BaSnS3 (Pnma), interstitial Sn, in the growth that favours it most | r²SCAN+rVV10 with HSE06 band edges (remark: further charges may be stable) | E_form (EF at midgap): 1.66 eV
cubic Ca2AuSb (Fm-3m, no. 225), point defect N_Sb, in the growth that favours it most | r²SCAN+rVV10 with HSE06 band edges | E_form (EF at midgap): 2.37 eV
orthorhombic Li2CdSiS4 (Pmn21, no. 31), point defect V_S, site 4b at 0.22 0.83 0.88, in the growth that favours it most | r²SCAN with HSE06 band edges (remark: further charges may be stable) | E_form (EF at midgap): 1.76 eV
chalcopyrite MgGeSb2, point defect Eu_Mg, in the growth that favours it most | r²SCAN+rVV10 with HSE06 band edges | E_form (EF at midgap): 1.84 eV
corundum-type In2O3, point defect Cr_In, in the growth that favours it most | r²SCAN with HSE06 band edges | E_form (EF at midgap): -0.04 eV
orthorhombic Sr2Si (Pnma, no. 62), point defect Y_Sr, site 4c at 0.15 0.25 0.58, in the growth that favours it most | r²SCAN with HSE06 band edges (remark: further charges may be stable) | E_form (EF at midgap): -0.12 eV
orthorhombic TaI2Cl2 (Immm, no. 71), point defect H_i, in the growth that favours it most | r²SCAN+rVV10 with HSE06 band edges (remark: further charges may be stable) | E_form (EF at midgap): 1.61 eV
orthorhombic Ge2S3 (Pnma, no. 62), point defect Se_S, site 4c at 0.27 0.25 0.71, in the growth that favours it most | r²SCAN+rVV10 with HSE06 band edges | E_form (EF at midgap): 0.09 eV
Er2MgSe4 (Fd-3m), F on Se's site, in the growth that favours it most | r²SCAN+rVV10 with HSE06 band edges | E_form (EF at midgap): 0.38 eV
triclinic Ag2VO2(AsO4) (P-1, no. 2), point defect v_Ag, site 2i at 0.11 0.39 0.21, in the growth that favours it most | r²SCAN with HSE06 band edges (remark: further charges may be stable) | E_form (EF at midgap): 0.59 eV
chalcopyrite AgGaSe2, point defect Ga_i, in the growth that favours it most | r²SCAN+rVV10 with HSE06 band edges (remark: further charges may be stable) | E_form (EF at midgap): 2.38 eV
monoclinic GaAlTe3 (Cc, no. 9), point defect Te_Ga, in the growth that favours it most | r²SCAN+rVV10 with HSE06 band edges | E_form (EF at midgap): 1.27 eV
orthorhombic LiTaO3 (Pnma, no. 62), point defect V_O, site 4c at 0.39 0.25 0.69, in the growth that favours it most | r²SCAN with HSE06 band edges (remark: further charges may be stable) | E_form (EF at midgap): -1.31 eV
Ruddlesden–Popper Nd2Ti2O5S2, point defect Nd_Ti, in the growth that favours it most | r²SCAN with HSE06 band edges | E_form (EF at midgap): 1.41 eV
orthorhombic Sr2Bi2O7 (Imma, no. 74), point defect H_i, in equilibrium with the phases into which the crystal would decompose | r²SCAN with HSE06 band edges | E_form (EF at midgap): -0.57 eV
AgZnInTe3 (Cm), In on Zn's site, in the growth that favours it most | r²SCAN+rVV10 with HSE06 band edges | E_form (EF at midgap): 0.30 eV
tetragonal MgCd4S5 (I-4, no. 82), point defect Ce_Cd, in the growth that favours it most | r²SCAN+rVV10 with HSE06 band edges (remark: further charges may be stable) | E_form (EF at midgap): 0.81 eV
CaO, point defect H_i, in the growth that favours it most | r²SCAN with HSE06 band edges | E_form (EF at midgap): 1.72 eV
monoclinic Cu3GaAl2Se6 (C2, no. 5), point defect Si_Al, site 2a at 0 0.5 0, in the growth that favours it most | r²SCAN with HSE06 band edges (remark: further charges may be stable) | E_form (EF at midgap): 0.67 eV
monoclinic BiGaIr2S6 (P21/m, no. 11), point defect V_Ga, in the growth that favours it most | r²SCAN with HSE06 band edges (remark: further charges may be stable) | E_form (EF at midgap): 1.21 eV
tetragonal BaSr4Au2O8 (I4/mmm, no. 139), point defect F_O, in the growth that favours it most | r²SCAN with HSE06 band edges | E_form (EF at midgap): 1.36 eV
zircon ScVO4, point defect F_O, in the growth that favours it most | r²SCAN with HSE06 band edges (remark: further charges may be stable) | E_form (EF at midgap): 0.01 eV
orthorhombic NaRhZrO4 (Imma, no. 74), point defect V_Rh, in the growth that favours it most | r²SCAN with HSE06 band edges (remark: further charges may be stable) | E_form (EF at midgap): 0.26 eV
triclinic Y6PdBr10 (P-1, no. 2), point defect Se_Br, site 2i at 0.45 0.82 0.09, in the growth that favours it most | r²SCAN+rVV10 with HSE06 band edges (remark: further charges may be stable) | E_form (EF at midgap): 0.18 eV